DFT results

r²SCAN gives Al2HfSc (space group No. 65) a states at the Fermi level of 0.60 per eV per atom.

r²SCAN predicts that CuNaSe4U (space group No. 11) has a states at the Fermi level of 0.14 per eV per atom.

r²SCAN predicts that Mg6RhZn (space group No. 139) has a states at the Fermi level of 0.30 per eV per atom.

r²SCAN gives Ag2CuS4Te (space group No. 82) a states at the Fermi level of 0.55 per eV per atom.

r²SCAN gives Ti2MoAl (space group P4/mmm) a states at the Fermi level of 0.58 per eV per atom.

r²SCAN gives PdPt8Cu2 (space group C2/m) a states at the Fermi level of 1.14 per eV per atom.

r²SCAN predicts that Cu4MgSi3Sr2 (space group No. 115) has a states at the Fermi level of 0.36 per eV per atom.

r²SCAN gives CoMoTi2 (space group No. 225) a states at the Fermi level of 0.91 per eV per atom.

r²SCAN gives IrZn6 (space group No. 65) a states at the Fermi level of 0.29 per eV per atom.

r²SCAN gives V2CoPt6 (space group Fmmm) a states at the Fermi level of 0.67 per eV per atom.

r²SCAN gives In4LaNaPd2 (space group No. 38) a states at the Fermi level of 0.37 per eV per atom.

r²SCAN predicts that Mn3Ni12Sn (space group P4/mmm) has a states at the Fermi level of 0.54 per eV per atom.

r²SCAN gives InIr4La2Si3 (space group No. 115) a states at the Fermi level of 0.55 per eV per atom.

r²SCAN predicts that B4Zr3 (space group No. 71) has a states at the Fermi level of 0.41 per eV per atom.

r²SCAN gives Gd3IrGa2AlGe2 (space group Amm2) a states at the Fermi level of 0.23 per eV per atom.

r²SCAN gives CuIn3Mg4 (space group No. 123) a states at the Fermi level of 0.35 per eV per atom.